{"formula": "Mg4TeSe2S", "sg": "P-4m2", "case": "Te-site vacancy (VTe), under the most favorable growth conditions for the defect", "xc": "r2SCAN+rVV10 with HSE06 band edges", "formation energy with the Fermi level at midgap [eV]": 1.35}